{"formula": "PaAlPb2O6", "sg": "R3", "case": "oxygen-site nitrogen (NO)", "xc": "the study of a defect (r²SCAN, against HSE06's band edges)", "photon energy at the acceptor emission maximum [eV]": 1.88, "classical energy barrier to non-radiative capture at the defect [eV]": 1.17}